Computed values

## Ba2PbCeO6 (R-3, no. 148)
DFT (r2SCAN) results
average QTAIM atomic volume of Ba: 23.9 Å³
average QTAIM atomic volume of Pb: 13.5 Å³
average QTAIM atomic volume of Ce: 15.1 Å³
average QTAIM atomic volume of O: 14.7 Å³

## RuAl3 (P42/mnm, no. 136)
DFT (r2SCAN) results
average QTAIM atomic volume of Ru: 40.3 Å³
average QTAIM atomic volume of Al: 9.6 Å³

## Ag7Zn3Ga2 (Fmmm)
DFT (r2SCAN) results
average QTAIM atomic volume of Ag: 17.5 Å³
average QTAIM atomic volume of Zn: 13.8 Å³
average QTAIM atomic volume of Ga: 15.8 Å³

## LiCr(PO4)F (P-1)
r²SCAN+U results
average QTAIM atomic volume of Li: 3.2 Å³
average QTAIM atomic volume of Cr: 7.5 Å³
average QTAIM atomic volume of P: 2.7 Å³
average QTAIM atomic volume of O: 14.7 Å³
average QTAIM atomic volume of F: 12.3 Å³

## Co21B6Sb2 (Fm-3m, no. 225)
DFT (r2SCAN) results
average QTAIM atomic volume of Co: 10.1 Å³
average QTAIM atomic volume of B: 7.5 Å³
average QTAIM atomic volume of Sb: 16.0 Å³

## NbCrNi6 (Pmm2)
DFT (r2SCAN) results
average QTAIM atomic volume of Nb: 12.2 Å³
average QTAIM atomic volume of Cr: 9.9 Å³
average QTAIM atomic volume of Ni: 11.7 Å³

## BaAgTeCl (P4/nmm, no. 129)
r²SCAN+rVV10 results
average QTAIM atomic volume of Ag: 22.3 Å³
average QTAIM atomic volume of Ba: 26.2 Å³
average QTAIM atomic volume of Te: 38.1 Å³
average QTAIM atomic volume of Cl: 27.7 Å³

## Rb2CaThSe4 (P2/m, no. 10)
r²SCAN+rVV10 results
average QTAIM atomic volume of Rb: 28.8 Å³
average QTAIM atomic volume of Ca: 14.3 Å³
average QTAIM atomic volume of Th: 22.3 Å³
average QTAIM atomic volume of Se: 40.5 Å³

## Tl2SrPu3O12 (P-1, no. 2)
r²SCAN+U results
average QTAIM atomic volume of Tl: 30.6 Å³
average QTAIM atomic volume of Sr: 16.9 Å³
average QTAIM atomic volume of Pu: 13.5 Å³
average QTAIM atomic volume of O: 15.3 Å³

## PdAu3In2 (C2/m, no. 12)
DFT (r2SCAN) results
average QTAIM atomic volume of Pd: 19.5 Å³
average QTAIM atomic volume of Au: 19.8 Å³
average QTAIM atomic volume of In: 17.1 Å³

## zirconolite (CaZrTi2O7) (C2/c, no. 15)
DFT (r2SCAN) results
average QTAIM atomic volume of Ca: 11.3 Å³
average QTAIM atomic volume of Zr: 10.1 Å³
average QTAIM atomic volume of Ti: 7.0 Å³
average QTAIM atomic volume of O: 13.1 Å³

## LaPdBi2 (I4/mmm, no. 139)
r²SCAN+rVV10 results
average QTAIM atomic volume of La: 23.0 Å³
average QTAIM atomic volume of Pd: 20.7 Å³
average QTAIM atomic volume of Bi: 32.2 Å³

## YCr2Fe10 (Immm, no. 71)
DFT (r2SCAN) results
average QTAIM atomic volume of Y: 14.2 Å³
average QTAIM atomic volume of Cr: 12.2 Å³
average QTAIM atomic volume of Fe: 13.4 Å³

## Pd8Cu2Ga (C2/m, no. 12)
DFT (r2SCAN) results
average QTAIM atomic volume of Pd: 15.3 Å³
average QTAIM atomic volume of Cu: 11.3 Å³
average QTAIM atomic volume of Ga: 11.6 Å³

## LiBa2Pt (R3m, no. 160)
r²SCAN+rVV10 results
average QTAIM atomic volume of Li: 3.8 Å³
average QTAIM atomic volume of Ba: 46.7 Å³
average QTAIM atomic volume of Pt: 46.5 Å³

## LaNi2Ga2 (Fddd, no. 70)
DFT (r2SCAN) results
average QTAIM atomic volume of La: 21.9 Å³
average QTAIM atomic volume of Ni: 15.6 Å³
average QTAIM atomic volume of Ga: 17.8 Å³

## SrCu11 (I41/amd, no. 141)
DFT (r2SCAN) results
average QTAIM atomic volume of Sr: 17.0 Å³
average QTAIM atomic volume of Cu: 13.4 Å³

## LaMnSe3 (Pnma, no. 62)
DFT (r2SCAN) results
average QTAIM atomic volume of La: 21.1 Å³
average QTAIM atomic volume of Mn: 11.5 Å³
average QTAIM atomic volume of Se: 27.8 Å³

## CaAg2Al5 (Immm, no. 71)
DFT (r2SCAN) results
average QTAIM atomic volume of Ca: 14.8 Å³
average QTAIM atomic volume of Ag: 30.7 Å³
average QTAIM atomic volume of Al: 15.3 Å³

## Ba2TeSe (R3m, no. 160)
r²SCAN+rVV10 results
average QTAIM atomic volume of Ba: 29.7 Å³
average QTAIM atomic volume of Te: 52.8 Å³
average QTAIM atomic volume of Se: 45.7 Å³

## RhZn3 (P63/mmc, no. 194)
DFT (r2SCAN) results
average QTAIM atomic volume of Rh: 17.4 Å³
average QTAIM atomic volume of Zn: 12.1 Å³

## Ca2IrAu (P4/mmm)
DFT (r2SCAN) results
average QTAIM atomic volume of Ca: 12.8 Å³
average QTAIM atomic volume of Ir: 29.5 Å³
average QTAIM atomic volume of Au: 30.5 Å³

## YCoGa (Pnma)
DFT (r2SCAN) results
average QTAIM atomic volume of Y: 15.9 Å³
average QTAIM atomic volume of Co: 18.1 Å³
average QTAIM atomic volume of Ga: 20.6 Å³

## Ba12Au5O2 (C2/m)
DFT (r2SCAN) results
average QTAIM atomic volume of Ba: 38.5 Å³
average QTAIM atomic volume of Au: 54.6 Å³
average QTAIM atomic volume of O: 19.1 Å³

## La4AuAl12 (Im-3m)
DFT (r2SCAN) results
average QTAIM atomic volume of La: 22.7 Å³
average QTAIM atomic volume of Au: 34.6 Å³
average QTAIM atomic volume of Al: 19.5 Å³

## Fe3CoB4 (Pm, no. 6)
DFT (r2SCAN) results
average QTAIM atomic volume of Fe: 8.8 Å³
average QTAIM atomic volume of Co: 9.0 Å³
average QTAIM atomic volume of B: 7.1 Å³

## AgGeSbO5 (C2/c, no. 15)
DFT (r2SCAN) results
average QTAIM atomic volume of Ag: 18.0 Å³
average QTAIM atomic volume of Ge: 7.7 Å³
average QTAIM atomic volume of Sb: 8.7 Å³
average QTAIM atomic volume of O: 13.5 Å³

## ScZrRh (Cmcm, no. 63)
DFT (r2SCAN) results
average QTAIM atomic volume of Sc: 11.3 Å³
average QTAIM atomic volume of Zr: 19.5 Å³
average QTAIM atomic volume of Rh: 26.2 Å³

## Rb2PtNpO6 (I4/mmm, no. 139)
DFT (r2SCAN) results
average QTAIM atomic volume of Rb: 24.4 Å³
average QTAIM atomic volume of Pt: 18.8 Å³
average QTAIM atomic volume of Np: 13.6 Å³
average QTAIM atomic volume of O: 14.6 Å³

## La2Pd8As (Amm2, no. 38)
DFT (r2SCAN) results
average QTAIM atomic volume of La: 21.2 Å³
average QTAIM atomic volume of Pd: 18.5 Å³
average QTAIM atomic volume of As: 17.6 Å³

## Sr2PdAu3Sb4 (P-4m2, no. 115)
r²SCAN+rVV10 results
average QTAIM atomic volume of Sr: 20.2 Å³
average QTAIM atomic volume of Pd: 22.2 Å³
average QTAIM atomic volume of Au: 26.8 Å³
average QTAIM atomic volume of Sb: 26.4 Å³

## HfZn5 (P-62m, no. 189)
DFT (r2SCAN) results
average QTAIM atomic volume of Hf: 17.0 Å³
average QTAIM atomic volume of Zn: 14.8 Å³